- beryllium zinc sulfide (BeZnS2) [P6_3mc]: PET-OMat-S (machine-learned potential) lowest optical phonon at the zone centre (negative if imaginary) 65.00 cm⁻¹, mean lattice thermal conductivity at 300 K 22.69 W/(m K), lattice thermal conductivity across the c axis at 300 K 24.97 W/(m K), lattice thermal conductivity along the c axis at 300 K 18.12 W/(m K), mean lattice thermal conductivity at 300 K with a single isotope of each element 24.16 W/(m K)
- ceria (CeO2) [Fm-3m], +1% biaxial strain in the (001) plane: DFT-r2SCAN lowest optical phonon at the zone centre (negative if imaginary) 258.8 cm⁻¹
- strontium zirconium nitride (SrZrN2) [R-3m], -2.4% biaxial strain in the (0001) plane: BLYP lowest optical phonon at the zone centre (negative if imaginary) 68.11 cm⁻¹
- SiO2 (silica) [P3_121]: rigid-ion Morse (force field) lowest optical phonon at the zone centre (negative if imaginary) 166.2 cm⁻¹